Crystal & Space group & Theory & Remark & Result \\
\hline
orthorhombic PbSnO2 & Pmma, #51 & PBE+D3(BJ) & - & cell volume (Z = 2) 152.5 Å³ \\
tetragonal Sr2MnZn3Ge4 & P-4m2, #115 & DFT-r2SCAN & - & volume of the unit cell (10 atoms) 203.8 Å³; volume per atom 20.38 Å³ \\
tetragonal VIr3 & I4/mmm, #139 & DFT-PBEsol & - & conventional cell volume (8 atoms) 109.5 Å³ \\
tetragonal Ba2Ca2AsBiS & I4mm, #107 & SOGGA & - & unit-cell volume (Z = 2) 460.5 Å³ \\
tetragonal Sr6CTeCl6 & P4/mmm, #123 & DFT-PBEsol & - & conventional cell volume (Z = 1) 425.6 Å³ \\
rhombohedral CrWN2 & R-3m, #166 & PET-OMat-S (machine-learned potential) & not the ground state & unit cell volume (hexagonal axes, 12 atoms) 113.9 Å³; volume per atom 9.495 Å³ \\
AgInTe2 chalcopyrite & - & PBE+D3(BJ) & - & cell volume (16 atoms) 531.2 Å³ \\
Li2MgCdSb2 & P-4m2 & DFT-r2SCAN & - & cell volume V (6 atoms) 147.4 Å³ \\
monoclinic Ca2MgSe3 & Cc, #9 & MACE-MPA-0 (machine-learned potential) & - & unit cell volume 784.4 Å³; number of atoms in the cell 24 \\
monoclinic Lu2Se3 & C2/m, #12 & r2SCAN+rVV10 & - & cell volume 756.9 Å³; number of atoms in the cell 30 \\
LaAgAu & Imm2 & DFT-r2SCAN & - & volume of the conventional unit cell (12 atoms) 290.4 Å³ \\
rhombohedral B2NP & R3m, #160 & DFT-PBE & - & cell volume V (hexagonal axes, Z = 3) 106.4 Å³ \\
hexagonal SrPdP & P-6m2, #187 & DFT-PBEsol & - & volume of the conventional unit cell (Z = 1) 64.31 Å³; volume per atom 21.44 Å³ \\
SrCu3Ge2 & C2/m & PET-OMAD-S (machine-learned potential) & - & cell volume 412.3 Å³; number of formula units Z 4 \\
rhombohedral ordered AlP0.6Sb0.4 & R3m, #160 & DFT-PBEsol & - & cell volume (hexagonal axes) 710.1 Å³; number of atoms in the cell 30 \\
HfCoNiGa & Imm2 & DFT-PBEsol & - & cell volume V 106.7 Å³; number of atoms in the cell 8 \\